Calculated properties

r2SCAN gives Na4Mn3PaSe8 (R-3m) an energy above hull of 17 meV/atom, a cohesive energy of 3.78 eV/atom, a states at Fermi level of 0.20 per eV per atom, an unenhanced Sommerfeld coefficient of 7.7 mJ/(mol K²), a density of 5.02 g/cm³ and a formation energy with spin-orbit coupling of -1.252 eV/atom. r2SCAN+rVV10 gives Y₆Si₂SbTe₃ (C2/m) an energy above hull of 4 meV/atom, a cohesive energy of 5.24 eV/atom, a states at Fermi level of 0.20 per eV per atom, an unenhanced Sommerfeld coefficient of 5.6 mJ/(mol K²), a density of 5.41 g/cm³ and a formation energy with spin-orbit coupling of -1.401 eV/atom.